Simulation summary

Crystal & Space group & Method & Result \\
\hline
Cu2GeTeS2 & Imm2 & r²SCAN & κ_L along the highest-κ direction at room temperature (r2SCAN, BTE) 7.09 W/(m·K) \\
Y3Pd2PtSn3 & P-62m & r²SCAN & formation enthalpy -1.04 eV atom⁻¹ \\